composition, source, conventional cell volume [Å³]
"Na4SnS4 (tetragonal, P-421c, 18 atoms per cell, X-ray diffraction)", experimental, 426.9